ScHf2Sb (P42/mmc); DFT-PBEsol; bulk modulus 104 GPa
In<sub>6</sub>PBi<sub>4</sub>Sb (P3m1, no. 156); PET-MAD-S 1.6 (machine-learned potential); bulk modulus 39 GPa
ordered CuTe<sub>0.5</sub>S<sub>0.5</sub> (P-4m2, no. 115); DFT-r2SCAN; bulk modulus 76 GPa
Sr2PdZn3Ga4 (P-4m2); DFT-r2SCAN; bulk modulus 63 GPa
Zr2TiNi (P4mm); DFT-r2SCAN; bulk modulus 118 GPa
Nb<sub>6</sub>RuIn (Pm-3, no. 200); DFT-r2SCAN; bulk modulus 190 GPa
Mn<sub>4</sub>FeGe<sub>3</sub> (P-6c2, no. 188); DFT-r2SCAN; bulk modulus 117 GPa
ordered Cd<sub>0.2</sub>Hg<sub>0.8</sub>Te (I-4, no. 82); DFT-PBEsol; bulk modulus 42 GPa
Y<sub>2</sub>FeSn<sub>2</sub> (C2/m, no. 12); DFT-r2SCAN; bulk modulus 75 GPa
NdCoGe<sub>2</sub> (Cmcm, no. 63); DFT-r2SCAN; bulk modulus 99 GPa
C<sub>12</sub>H<sub>14</sub>N<sub>4</sub>O<sub>4</sub>Zn (C2/c, no. 15); r²SCAN+rVV10; bulk modulus 17 GPa
Y<sub>2</sub>NS (R3m, no. 160); PET-OMat-S (machine-learned potential); bulk modulus 108 GPa